Computed values

According to HSE06, trigonal ZrGaTlCl6 [P-31c, no. 163] has a calculated electronic band gap of 3.36 eV.